Calculated properties

AgInMg₂Se₄ in I-42m, #121, Fe_{Mg} center by HSE => charge-state transition level (+/0) referenced to the VBM 0.42 eV, charge-state transition level (+/0) under the CBM 1.79 eV
Ba₂GaGeN in P2₁/m, #11, B_{Ge} center by HSE => charge-state transition level (0/-) referenced to the VBM 0.37 eV, charge-state transition level (0/-) under the CBM 0.01 eV
Ba₃Ca₂N₆Si₂ in C2/c, #15, Ba_{Ca} center by DD-RSH-CAM => charge-state transition level (+/0) referenced to the VBM 0.36 eV, charge-state transition level (+/0) under the CBM 2.75 eV, charge-state transition level (0/-) referenced to the VBM 2.88 eV, charge-state transition level (0/-) under the CBM 0.23 eV
trigonal Te in P3121, Te vacancy by HSE => charge-state transition level (-/2-) referenced to the VBM 0.37 eV
Ba₂LaO₆Ta in C2/m, #12, K_{Ba} center by HSE => charge-state transition level (+/-) referenced to the VBM 0.93 eV, charge-state transition level (+/-) under the CBM 4.17 eV
amorphous Zr2Al2O7, interstitial F, mean over sites by r²SCAN (remark: the same calculation in HSE06 failed its lab check; a learned potential made the glass) => charge-state transition level (0/-) referenced to the VBM 0.34 eV
Nb₂O₁₃Se₄ in Pc, #7, Mo_{Nb} center, site 2a: 0 0.0 0 by r²SCAN with HSE06 band edges => charge-state transition level (0/-) referenced to the VBM 2.87 eV, charge-state transition level (0/-) under the CBM 0.85 eV, charge-state transition level (-/2-) referenced to the VBM 3.06 eV, charge-state transition level (-/2-) under the CBM 0.66 eV
Ge₂Lu₂O₇ in P-1, #2, Oᵢ center by HSE (remark: further charges may be stable) => charge-state transition level (0/2-) referenced to the VBM 1.90 eV, charge-state transition level (0/2-) under the CBM 3.40 eV
As₂Ba₂Mg in Cmc2₁, #36, Co_{Mg} center by r²SCAN+rVV10 with HSE06 band edges => charge-state transition level (+/0) referenced to the VBM 0.06 eV, charge-state transition level (+/0) under the CBM 1.40 eV, charge-state transition level (0/-) referenced to the VBM 0.93 eV, charge-state transition level (0/-) under the CBM 0.54 eV
Sr2Ti3O8 in C2/m, Li on Sr's site by r²SCAN with HSE06 band edges => charge-state transition level (+/-) referenced to the VBM 1.16 eV, charge-state transition level (+/-) under the CBM 3.34 eV
hexagonal CdTe, Y_{Cd} center by r²SCAN+rVV10 with HSE06 band edges => charge-state transition level (+/0) referenced to the VBM 1.60 eV, charge-state transition level (+/0) under the CBM 0.02 eV
BaCu6Ge2S8 in Pbcm, Cu on Ge's site, site 4c at 0.01 0.25 0 by HSE => charge-state transition level (+/0) referenced to the VBM 0.04 eV, charge-state transition level (+/0) under the CBM 2.05 eV, charge-state transition level (0/-) referenced to the VBM 0.35 eV, charge-state transition level (0/-) under the CBM 1.74 eV, charge-state transition level (-/2-) referenced to the VBM 0.89 eV, charge-state transition level (-/2-) under the CBM 1.20 eV
Hg₃Rb₂S₄ in Ibam, #72, V_{S} center by HSE => charge-state transition level (2+/0) referenced to the VBM 1.12 eV, charge-state transition level (2+/0) under the CBM 1.60 eV
K2(OH)Br in P21/m, Br vacancy by DD-RSH-CAM => charge-state transition level (+/0) referenced to the VBM 5.88 eV, charge-state transition level (+/0) under the CBM 1.84 eV, charge-state transition level (0/-) referenced to the VBM 7.15 eV, charge-state transition level (0/-) under the CBM 0.57 eV
β-Si3N4 in P63/m, Al on Si's site next to Hf on Si's site by PBE0 (remark: some electrons of Al_Si–Hf_Si(-2) may be the host's own) => charge-state transition level (-/2-) referenced to the VBM 5.62 eV
BeHgTe₂ in I-42d, #122, Beᵢ center by HSE (remark: further charges may be stable) => charge-state transition level (2+/0) referenced to the VBM 0.86 eV, charge-state transition level (2+/0) under the CBM 1.05 eV
chalcopyrite AlCuTe₂, Te_{Al} center by HSE => charge-state transition level (2-/3-) referenced to the VBM 1.66 eV, charge-state transition level (2-/3-) under the CBM 0.60 eV
molybdenite (MoS₂) in P6₃/mmc, #194, nearest-neighbor V_{Mo}–N_{S} pair by HSE (remark: N_S–v_Mo(-1) can rearrange into a lower defect; N_S–v_Mo can rearrange into a lower defect) => charge-state transition level (0/-) referenced to the VBM 0.29 eV, charge-state transition level (0/-) under the CBM 1.14 eV
AgZn3GaS5 in P1, Zn vacancy, site 1a at 0.01 0.79 0.41 by r²SCAN with HSE06 band edges (remark: further charges may be stable) => charge-state transition level (2+/0) referenced to the VBM 0.19 eV, charge-state transition level (2+/0) under the CBM 2.66 eV, charge-state transition level (-/2-) referenced to the VBM 1.03 eV, charge-state transition level (-/2-) under the CBM 1.82 eV
monoclinic Ga₂O₃, Ce_{Ga} center, 4i site at (0.34, 0, 0.19) by HSE (remark: further charges may be stable) => charge-state transition level (+/0) referenced to the VBM 3.23 eV, charge-state transition level (+/0) under the CBM 0.98 eV
BaCuS₃Sc in Cmcm, #63, V_{S} center, 8f site, fractional coordinates 0, 0.37, 0.55 by r²SCAN with HSE06 band edges (remark: further charges may be stable) => charge-state transition level (2+/+) referenced to the VBM 1.14 eV, charge-state transition level (2+/+) under the CBM 0.64 eV, charge-state transition level (+/0) referenced to the VBM 1.33 eV, charge-state transition level (+/0) under the CBM 0.44 eV
HMgN in P6/m, #175, V_{N} center, on the 6j site with fractional coordinates 0.14, 0.63, 0 by DD-RSH-CAM (remark: further charges may be stable) => charge-state transition level (+/0) referenced to the VBM 5.14 eV, charge-state transition level (+/0) under the CBM 0.12 eV
HfO₄Zr in Pc, #7, nearest-neighbor Ta_{Hf}–Al_{Zr} pair, compositionally ordered alloy by r²SCAN (remark: some electrons of Al_Zr–Ta_Hf(-4) may be the host's own; some electrons of Al_Zr–Ta_Hf(-5) may be the host's own; Al_Zr–Ta_Hf(-5) may not be converged) => charge-state transition level (4-/5-) referenced to the VBM 4.70 eV
baddeleyite-type HfO₂, nearest-neighbor Oᵢ–W_{Hf} pair by PBE0 (remark: W_Hf–O_i(+2) is lower with its parts further apart) => charge-state transition level (2+/0) referenced to the VBM 2.12 eV
HO₃Te in Pna2₁, #33, F_{O} center, site 4a: 0.05 0.55 0.41 by HSE => charge-state transition level (+/-) referenced to the VBM 2.55 eV, charge-state transition level (+/-) under the CBM 1.41 eV
Cu₂MgSnTe₄ in I-42m, #121, N_{Te} center by r²SCAN+rVV10 with HSE06 band edges => charge-state transition level (0/-) referenced to the VBM 0.06 eV, charge-state transition level (0/-) under the CBM 0.88 eV
trigonal Se, Hᵢ center by r²SCAN+rVV10 with HSE06 band edges => charge-state transition level (+/0) referenced to the VBM 0.67 eV, charge-state transition level (+/0) under the CBM 0.90 eV, charge-state transition level (0/-) referenced to the VBM 0.77 eV, charge-state transition level (0/-) under the CBM 0.80 eV
OS₂Y₂ in P2₁/c, #14, Sᵢ center by HSE => charge-state transition level (2+/0) referenced to the VBM 0.55 eV, charge-state transition level (2+/0) under the CBM 3.04 eV, charge-state transition level (0/2-) referenced to the VBM 2.57 eV, charge-state transition level (0/2-) under the CBM 1.01 eV
baddeleyite (O₂Zr), nearest-neighbor Ge_{Zr}–Ge_{Zr} pair by PBE0 => charge-state transition level (+/0) referenced to the VBM 1.11 eV, charge-state transition level (0/2-) referenced to the VBM 4.09 eV, charge-state transition level (2-/4-) referenced to the VBM 4.50 eV
BBaF₂GaO₃ in P6₃/m, #176, Si_{B} center by DD-RSH-CAM => charge-state transition level (+/-) referenced to the VBM 7.85 eV, charge-state transition level (+/-) under the CBM 1.84 eV
rhombohedral Ca3SiO5 in R3m, O vacancy by DD-RSH-CAM (remark: further charges may be stable; The perfect crystal gains by a distortion that a defect or a carrier set off in another calculation, so it is probably unstable at 0 K, and these numbers are for the undistorted form) => charge-state transition level (2+/+) referenced to the VBM 4.74 eV, charge-state transition level (2+/+) under the CBM 2.35 eV, charge-state transition level (+/0) referenced to the VBM 5.61 eV, charge-state transition level (+/0) under the CBM 1.48 eV
GeNa₄O₄ in P-1, #2, Yb_{Na} center, 2i site at (0.26, 0.24, 0.01) by HSE (remark: further charges may be stable) => charge-state transition level (2+/+) referenced to the VBM 2.69 eV, charge-state transition level (2+/+) under the CBM 1.97 eV